First-principles data

- Eu2Cu(SO4)2(TeO3)2 (P-1): r2SCAN+U mean Bader basin volume (Eu) 15.0 Å³, mean Bader basin volume (Cu) 8.9 Å³, mean Bader basin volume (Te) 18.1 Å³, mean Bader basin volume (S) 3.5 Å³, mean Bader basin volume (O) 14.8 Å³
- tetragonal Ca<sub>2</sub>Zn<sub>4</sub>Ga<sub>3</sub>Sn (P-4m2, #115): DFT-r2SCAN mean Bader basin volume (Ca) 14.8 Å³, mean Bader basin volume (Zn) 19.1 Å³, mean Bader basin volume (Ga) 22.0 Å³, mean Bader basin volume (Sn) 26.4 Å³
- orthorhombic Gd<sub>4</sub>C<sub>2</sub>Br<sub>3</sub> (Pnma, #62): DFT-r2SCAN mean Bader basin volume (Gd) 17.6 Å³, mean Bader basin volume (C) 20.1 Å³, mean Bader basin volume (Br) 33.0 Å³
- orthorhombic BiCu<sub>6</sub>Se<sub>6</sub> (Pnma, #62): DFT-r2SCAN mean Bader basin volume (Bi) 25.4 Å³, mean Bader basin volume (Cu) 13.7 Å³, mean Bader basin volume (Se) 25.3 Å³
- hexagonal Sc<sub>2</sub>Fe<sub>3</sub>Al (P6<sub>3</sub>/mmc, #194): DFT-r2SCAN mean Bader basin volume (Sc) 11.4 Å³, mean Bader basin volume (Fe) 18.4 Å³, mean Bader basin volume (Al) 13.7 Å³
- monoclinic ZrTi<sub>2</sub>Ni<sub>4</sub>As<sub>4</sub> (Pm, #6): DFT-r2SCAN mean Bader basin volume (Zr) 13.2 Å³, mean Bader basin volume (Ti) 10.2 Å³, mean Bader basin volume (Ni) 12.7 Å³, mean Bader basin volume (As) 20.1 Å³
- hexagonal Mg<sub>4</sub>Ir<sub>2</sub>AlSi (P-6m2, #187): DFT-r2SCAN mean Bader basin volume (Mg) 6.3 Å³, mean Bader basin volume (Ir) 42.0 Å³, mean Bader basin volume (Al) 9.0 Å³, mean Bader basin volume (Si) 18.3 Å³
- ZnVP2O7 (P-1): r2SCAN+U mean Bader basin volume (Zn) 10.1 Å³, mean Bader basin volume (V) 10.7 Å³, mean Bader basin volume (P) 2.7 Å³, mean Bader basin volume (O) 13.9 Å³